{"compound": "tetragonal Sc4Rh3Ir", "space_group": "I4/mmm", "method": "r²SCAN", "cell volume (Z = 2) [Å³]": 264.8}